Compound & Symmetry & Case & Theory & Remark & Result \\
\hline
SrPdCuGa$_2$ & P4/nmm, No. 129 & - & r2SCAN meta-GGA & - & 4d-projected local density of states at the Fermi level per eV per strontium atom 0.50; 4d-projected local density of states at the Fermi level per eV per palladium atom 0.39; 3d-projected local density of states at the Fermi level per eV per copper atom 0.11; 4s-projected local density of states at the Fermi level per eV per gallium atom 0.050; 4p-projected local density of states at the Fermi level per eV per gallium atom 0.58 \\
Zr$_5$O$_2$N$_5$ & C2/m, No. 12 & - & r2SCAN meta-GGA & - & colour parameter L* 55; CIELAB red-green coordinate a* 1; CIELAB b* -5; C* (CIELAB color) 5 \\
Mn$_5$Ir & Cmmm, No. 65 & - & r2SCAN meta-GGA & - & local magnetic moment on Ir 0.06 μ_B \\
Y2PdGe3 & P6/mmm & - & r2SCAN meta-GGA & - & density of states at the Fermi level 0.33 per eV per atom \\
Ga2AsSb & P3m1 & - & PET-OMAD-S (machine-learned potential) & - & elastic stiffness coefficient c$_{44}$ 24.84 GPa; isotropic Poisson ratio (VRH) 0.260; Vickers hardness predicted by an empirical model 4.472 GPa; longitudinal sound speed in the polycrystalline material 4.091 km s⁻¹; transverse sound velocity v$_t$ of the polycrystalline aggregate 2.329 km s⁻¹; Debye temperature (elastic) 261.6 K \\
Ba$_2$IrO$_4$ & I4/mmm, No. 139 & -1.5% uniaxial strain along [110], other dimensions held & MACE-MPA-0 (machine-learned potential) & - & lowest ω$_{opt}$(Γ) (< 0 if imaginary) 81.78 cm⁻¹ \\
L12 NbRh$_3$ & - & -3% biaxial strain in the (111) plane, other dimensions held & PET-OMat-S (machine-learned potential) & without LO-TO splitting & highest optical phonon frequency at Γ 261 cm⁻¹ \\
AgSbTe & C2/m, No. 12 & - & HSE06 hybrid DFT & - & calculated band gap 0.0 eV \\
InVO$_4$ & I4$_1$/a, No. 88 & - & vdW-DF3-opt1 & - & lowest ω$_{opt}$(Γ) (< 0 if imaginary) 128.1 cm⁻¹ \\
Cd$_5$PbSSe$_5$ & R3, No. 146 & - & DFT (PBEsol) & - & K$_0$ 48 GPa \\
Sb-for-Si substitution at the abrupt interface of SiO$_2$ with (111)-oriented Si & - & 1.95×10¹⁴ per cm² & HSE06 hybrid DFT & a nearly equal site gives another shift; energies inside the oxide are probably several eV too high; an idealized interface; this method failed its lab check & substitutional impurity energy in the bulk of the silicon, referenced to the principal interfacial site 0.02 eV; E(Si site, 3rd atomic layer of Si) − E(main interface site) 0.00 eV; energy difference ΔE (substitutional site in the 2nd Si atomic plane minus main interfacial site) 0.04 eV; substitutional impurity energy on the silicon site in the bulk region of SiO$_2$, referenced to the principal interface site 5.54 eV \\
GaN & - & indium–gallium defect pair ($\mathrm{In_{Ga}}$–$\mathrm{Ga_{i}}$) & HSE06 hybrid DFT & the host may rearrange around In_Ga–Ga_i(-1) & E$_{bind}$ (energy released on pairing) for Fermi energy at the conduction band edge 0.20 eV \\
PdAu2 & I4/mmm & - & r2SCAN meta-GGA & - & Drude plasma frequency 6.99 eV; RMS Fermi velocity 9.08 ×10⁵ m/s; bulk resistivity × electron mean free path 9.94 ×10⁻¹⁶ Ω m²; minimum plasma frequency 6.96 eV; largest principal plasma frequency 7.07 eV; resistivity–mean free path product along the best axis 9.43 ×10⁻¹⁶ Ω m² \\
CrMnPd$_4$Ga$_2$ & P4/mmm, No. 123 & - & r2SCAN meta-GGA & - & local magnetic moment on Cr -3.55 μ_B; local magnetic moment on Mn 4.09 μ_B \\
Pnma Fe3C(010) on R-3m SrCN2(11-20) & - & - & r²SCAN+rVV10 & - & d$_{min}$ (film–substrate) 2.02 Å; interface dipole Δ 1.80 eV \\
BeAg2TiSe4 & I-42m, tetragonal & - & r2SCAN meta-GGA & doubtful & mean electronic dielectric constant ε$_∞$ 8.385; direction-averaged n(0) 2.896 \\
Mg$_2$HfSn & P4/mmm, No. 123 & - & r2SCAN meta-GGA & - & resistivity–mean free path product along the worst axis 16.5 ×10⁻¹⁶ Ω m² \\
SrCa$_2$LaAg$_4$ & R-3m, No. 166 & - & r2SCAN meta-GGA & - & avg. Im ε$_{inter}$ for λ from 800 to 2500 nm 23 \\
Mg$_8$Ag$_6$Al & R-3, No. 148 & - & r2SCAN meta-GGA & - & main component V$_{zz}$ of the EFG tensor at Ag -3.06 ×10²¹ V/m²; EFG asymmetry parameter η at the Ag site 0.29; main component V$_{zz}$ of the EFG tensor at Al 3.28 ×10²¹ V/m²; EFG asymmetry parameter η at the Al site 0.00; absolute value of the nuclear quadrupole coupling constant of aluminum 11.6 MHz; highest ν$_{NQR}$(Al) 3.49 MHz \\
Zr$_3$W & Pm-3n, No. 223 & - & HSE06 hybrid DFT & - & calculated band gap 0.0 eV \\
GaNbO$_4$ & C2/m, No. 12 & - & r2SCAN meta-GGA & - & calculated band gap 4.0 eV \\
LaMnFeC2 & I-4m2 & - & r2SCAN meta-GGA & - & resistivity–mean free path product along the worst axis 29.0 ×10⁻¹⁶ Ω m²; current spin polarization 20 % \\
S-terminated 211 MAX-structured Ti$_2$SC (0001)–ruthenium aluminide (110) interface & - & - & r²SCAN+rVV10 & - & work of separation 2.22 J/m²; min(W$_{sep}$, 2γ_metal) 2.22 J/m²; Young's contact angle 100 degrees; interface spacing 2.01 Å \\
ZrSnS$_3$ & Pnma, No. 62 & sulfur monovacancy (VS), site 4c at 0.27 0.25 0.22 & HSE06 hybrid DFT & further charges may be stable & double donor level (+2/+1) above E$_v$ 0.95 eV; double donor level (+2/+1) below E$_c$ 0.58 eV; donor level (+1/0) above E$_v$ 1.08 eV; donor ionization energy (+1/0) 0.44 eV \\
SrGaAlSe4 & P4/nbm, tetragonal & free holes & HSE06 + SOC & - & peak τ-scaled power factor σS²/τ at 300 K 15 ×10¹⁰ W/(m K² s); peak τ-scaled power factor σS²/τ at 600 K 30 ×10¹⁰ W/(m K² s); peak τ-scaled power factor σS²/τ at 900 K 41 ×10¹⁰ W/(m K² s) \\
NaZnP & P4/nmm, No. 129 & carbon-on-phosphorus substitution (CP) & r²SCAN with HSE06 band edges & - & emission FWHM at 300 K for electron capture in charge state 0 0.35 eV \\
Mg$_3$FeCl$_8$ & C2/m, No. 12 & - & r²SCAN+U+rVV10 & - & atomic volume 22 Å3/atom \\
NaAlNpO$_5$ & C2/c, No. 15 & - & r²SCAN+U & - & first-neighbor distance r(Al–O) 1.76 Å; first-neighbor distance r(Np–O) 2.04 Å; first-neighbor distance r(Na–O) 2.31 Å \\
TiSnPtSe6 & P312 & - & vdW-DF3-opt2 & doubtful: the gap is so narrow that the bands may be crossed or inverted & calculated band gap 0.1 eV \\
C$_{14}$H$_{28}$Cu$_2$O$_{20}$ & P-1, No. 2 & - & r²SCAN+rVV10 & - & magnetisation μ$_{0M}$ 0.044 T \\
I$_2$Br & C2, No. 5 & +3% uniaxial strain along [010] & HSE06+D3 & doubtful: it relaxed to a cell whose proportions differ from the given one's by over 8% & lowest ω$_{opt}$(Γ) (< 0 if imaginary) 19.07 cm⁻¹ \\
Cs$_3$Na(O$_2$)$_4$ & I-42m, No. 121 & - & r2SCAN meta-GGA & - & ΔE$_f$ -0.9 eV per atom \\